First-principles data

r2SCAN+U run on Fe9Cr3O16 (space group C2/m) finished: magnetic moment per formula unit = 8.00 μB